Simulation summary

Compound & Symmetry & System & Theory & Remark & Electron effective mass m* [m₀] \\
\hline
HfTi3O8 & Immm & -0.8% uniaxial strain along [100] & GFN1-xTB (tight binding) & doubtful & 1.92 \\